DFT results

* CaPd4Al6 in P-6m2, neutral Al vacancy (11-fold site), 33-atom cell, from the pure elements: DFT (r2SCAN) formation enthalpy 2.03 eV
* triclinic Ba4Sr12LaAsS16 in #2, Vac_{S}[0] center, S-rich: r2SCAN+rVV10 formation enthalpy 5.33 eV
* trigonal Ti2TaW2N5 in #156, W_{Ti}[0] center (site 1 of 2), 40-atom supercell, referenced to the pure elements: DFT (PBEsol) formation enthalpy 2.05 eV
* Sr5Pb3F in Fmmm, neutral F interstitial, 36-atom cell, from the pure elements: SevenNet-0 (machine-learned potential) formation enthalpy -4.74 eV
* orthorhombic Ga6NP5 in #21, Vac_{P}[0] center (site 2 of 3), 24-atom supercell, referenced to the pure elements: MACE-MPA-0+D3(BJ) (machine-learned potential) formation enthalpy 2.49 eV
* trigonal Zr2NiAu3Al2 in #156, C_{i}[0] center, 32-atom supercell, referenced to the pure elements: SevenNet-0 (machine-learned potential) formation enthalpy 1.02 eV
* Cs2AgPbCl6 in I4/m, neutral Pb vacancy, 40-atom cell, from the pure elements: r2SCAN+rVV10 (remark: doubtful) formation enthalpy 3.98 eV
* Ga3Al3P5Sb in Cm, neutral P vacancy (site 2 of 5), 36-atom cell, from the pure elements: PET-OMat-S (machine-learned potential) formation enthalpy 3.63 eV